Calculated properties

compound & symmetry & method & remark & result \\
\hline
cubic bismuth(III) chloride & #221 & r2SCAN & - & volume of the conventional unit cell (4 atoms) 156.9 Å³; volume per atom 39.23 Å³ \\
wurtzite aluminium antimonide & - & PBEsol & - & unit cell volume (Z = 2) 117.3 Å³ \\
monoclinic dipotassium hexaiodoplatinate & #14 & r²SCAN+rVV10 & - & conventional cell volume (Z = 2) 667.1 Å³ \\
tetragonal MgSr2 & #139 & PBE & - & unit cell volume 256.4 Å³; number of atoms in the cell 6 \\
PdPt3Si4 & Amm2 & PBEsol & - & cell volume (Z = 2) 228.0 Å³ \\
Nb7Mo & I4/mmm & HSEsol & - & unit cell volume 273.5 Å³; number of formula units Z 2; volume per atom 17.10 Å³ \\
tetragonal AlPtZn2 & #123 & MACE-MPA-0 (machine-learned potential) & - & unit-cell volume (4 atoms) 57.95 Å³ \\
NbBS & R-3m & SCAN+rVV10 & - & conventional cell volume (hexagonal axes) 253.6 Å³; number of atoms in the cell 18; volume per atom 14.09 Å³ \\
ScNbZr2Ti4As4 & Amm2 & PBEsol & - & unit-cell volume (Z = 2) 403.7 Å³; volume per atom 16.82 Å³ \\
tetragonal Pb2S2SeSn & #139 & PET-OMAD-S (machine-learned potential) & - & volume of the unit cell (12 atoms) 310.5 Å³ \\
cubic double perovskite MnO6Sr2Te & - & HSE12 & not the ground state & cell volume V (40 atoms) 517.2 Å³ \\
tetragonal Ag2Cu2GaInSc2 & #115 & PET-MAD-S 1.6 (machine-learned potential) & - & conventional cell volume 135.3 Å³; number of atoms in the cell 8; volume per atom 16.91 Å³ \\
orthorhombic Mo2ReTi5 & #25 & r2SCAN & - & unit cell volume (8 atoms) 129.2 Å³ \\
rhombohedral BiS6Sr2Ti & #148 & MACE-MPA-0 (machine-learned potential) & - & unit cell volume (hexagonal axes) 747.0 Å³; number of formula units Z 3 \\
stannite-type Cu2HgSiTe4 & - & HSEsol & - & unit-cell volume (16 atoms) 435.2 Å³ \\
Zn2P2S6 & C2/m & r²SCAN+D4 & - & unit cell volume (20 atoms) 397.4 Å³ \\
tetragonal Ga2NbNi2Ta & #115 & HSE06 & - & unit cell volume 92.39 Å³; number of atoms in the cell 6 \\
triclinic SSe7Si8 & #2 & r²SCAN+D4 & - & volume of the unit cell 694.4 Å³; number of atoms in the cell 32 \\
trigonal MgTe3Zn2 & #156 & PBEsol & - & cell volume (6 atoms) 178.0 Å³ \\
Cu2S2O7 & C2/c & r2SCAN & - & unit cell volume (Z = 4) 595.3 Å³ \\
YBS3 & C2/m & LDA & - & cell volume V 342.2 Å³; number of atoms in the cell 20 \\
rhombohedral MgNZr2 & #166 & r2SCAN & - & cell volume (hexagonal axes) 216.5 Å³; number of formula units Z 3 \\
trigonal EuLaO2S & #156 & r2SCAN & - & unit cell volume (5 atoms) 93.60 Å³ \\
monoclinic Au2Ge3Mg2SiSr2 & #5 & r2SCAN & - & unit cell volume 427.9 Å³; number of formula units Z 2 \\
LiHCO3 & Cc & HSE06 & - & unit-cell volume 232.6 Å³; number of atoms in the cell 24 \\
orthorhombic AuRbSe2 & #63 & r²SCAN+rVV10 & - & unit-cell volume 594.7 Å³; number of atoms in the cell 16; volume per atom 37.17 Å³ \\
tetragonal cadmium tetraiodomercurate(II) & #115 & r²SCAN+rVV10 & - & cell volume V (6 atoms) 242.7 Å³ \\
monoclinic CaK2S4Zr & #10 & PBEsol & - & cell volume 192.2 Å³; number of formula units Z 1 \\
PdRuCo8 & P2/m & PBEsol & - & cell volume V (Z = 1) 112.3 Å³ \\
tetragonal AgSbSn2 & #123 & r2SCAN & - & cell volume 105.8 Å³; number of atoms in the cell 4 \\
Y3Bi2Te & I4/mmm & r2SCAN & - & unit cell volume 370.1 Å³; number of formula units Z 2; volume per atom 30.84 Å³ \\
pretulite (scandium(III) phosphate) & - & MACE-MPA-0 (machine-learned potential) & - & unit-cell volume (24 atoms) 262.2 Å³ \\